MgBe3S4 (P3m1)
functional: a calculation of effective masses (r²SCAN on HSE06's structure, without spin-orbit coupling)
remark: or more
m_h* along the heaviest direction: 50 mₑ